r2SCAN+rVV10 predicts that C2H3ClCuN(001) (Pnma) (top layer CuH, then N, from the bulk band edges) has a surface ionisation energy of 5.0 eV.
hybrid DFT (HSE06) gives GeAs2Se4(10-17) (R-3m) (top layer half a layer of GeAs2Se2, then Se, from the bulk band edges) a surface ionisation energy of 5.1 eV.